First-principles data

| compound | symmetry | case | functional | remark | result | lab value |
|---|---|---|---|---|---|---|
| Ta2NbWC3 | R3m | neutral W-on-Ta antisite (3-fold site), 28-atom cell | DFT-r2SCAN | - | density of electronic states g(E) within roughly 0.4 eV on either side of the Fermi level 0.360 states/eV per atom | - |
| A15 V3Ge | - | - | mBEEF | - | density of electronic states g(E) within roughly 0.4 eV on either side of the Fermi level 1.214 states/eV per atom | - |
| Mo2NbTa | Pmmm, orthorhombic | - | DFT-r2SCAN | - | density of electronic states g(E) within roughly 0.4 eV on either side of the Fermi level 0.701 states/eV per atom | - |
| CrMo3Ta2C6 | P3m1, trigonal | - | DFT-HSE06 | - | density of electronic states g(E) within roughly 0.4 eV on either side of the Fermi level 0.319 states/eV per atom | - |
| PtNi3GeSi3 | R3 | Sb substituting for Ge, 1 in 4 | SG4 | doubtful: the average over energy may be far from the value at the Fermi level itself, and can even change the other way | density of electronic states g(E) within roughly 0.4 eV on either side of the Fermi level 0.332 states/eV per atom | - |
| IrSr6Ba8 | R-3, rhombohedral | - | r2SCAN+SOC | - | density of electronic states g(E) within roughly 0.4 eV on either side of the Fermi level 1.231 states/eV per atom | - |
| Rh3ScB4 | P6_3/m, hexagonal | Mg at the Sc position, 1/4 substitution | DFT-HSE06 | - | density of electronic states g(E) within roughly 0.4 eV on either side of the Fermi level 0.154 states/eV per atom | - |
| Pd5Ba | P6/mmm, hexagonal | Ag at the Pd position (6-fold site), 1/30 substitution | DFT-PBEsol | - | density of electronic states g(E) within roughly 0.4 eV on either side of the Fermi level 0.842 states/eV per atom | - |
| NiAs-type TiSe | - | Mo at the Ti position, 1/18 substitution | DFT-r2SCAN | - | density of electronic states g(E) within roughly 0.4 eV on either side of the Fermi level 0.692 states/eV per atom | - |
| L10 NiFe | P4/mmm | - | LDA+SOC | not the ground state | density of electronic states g(E) within roughly 0.4 eV on either side of the Fermi level 1.436 states/eV per atom; max. atomic spin moment ms 2.108 Bohr magnetons; largest magnitude of the atomic orbital moment μL 0.072 Bohr magnetons | Fe0.5Ni0.5 (alloy, Fm-3m): ordered moment = 2.54 μB (single crystal, for Fe, 300 K, disordered, neutron scattering) |
| A15 Zr3Au | Pm-3n | - | DFT-PBEsol | - | density of electronic states g(E) within roughly 0.4 eV on either side of the Fermi level 1.020 states/eV per atom | - |
| AgZr2Se4 | I4_1/amd, tetragonal | W at the Zr position, 1/8 substitution | DFT-PBEsol | doubtful: the average over energy may be far from the value at the Fermi level itself, and can even change the other way | density of electronic states g(E) within roughly 0.4 eV on either side of the Fermi level 0.240 states/eV per atom | - |